Within r2SCAN + spin-orbit coupling, RbPb2YCl8 (P2/m) is found to have a valence spin splitting of 0.00 meV, a valence spin splitting coefficient α of 0.00 eV Å, a conduction spin splitting of 0.00 meV and a conduction spin splitting coefficient α of 0.00 eV Å.
Within rev-vdW-DF2, Mo3Se4Te2 (P3m1) is found to have a volume of 22.9 Å³/atom.